Calculated properties

| Crystal | Space group | Case | Method | Result |
|---|---|---|---|---|
| VAl₂Ac₃O₉ | No. 164 | - | r2SCAN+U | VB1–VB2 splitting in the spin channel of the VBM 0.03 eV |
| Si₂ON₂ | No. 36 | at 600 K | r2SCAN | lattice heat conductivity 37 W/m·K; κ_lat without phonon-isotope scattering 38 W/m·K; phonon thermal conductivity for a grain size of 100 nm 20 W/m·K; thermal diffusivity α (lattice only) 13 mm²/s; ρc_v 2.86 MJ/(m³ K); mode-heat-capacity-weighted average anharmonic linewidth as a percentage of frequency 0.85 |